When triclinic Ge₃Se₂O₄ (space group P1, No. 1) is calculated with hybrid DFT (HSE06), the density ρ is 4.400 g cm⁻³, the mean nearest-neighbor separation is 1.878 angstrom, the a is 5.163 angstrom, the b lattice parameter is 5.942 angstrom, the c-axis length is 6.001 angstrom and the mean O–neighbor distance (2 nearest neighbors) is 1.757 angstrom.
We ran hybrid DFT (HSE06) on orthorhombic ErCu₃O₂(SeO₃)₂Cl (space group Pmmn, No. 59) (remark: 4f levels left out) and found that its calculated energy gap is 3.35 eV.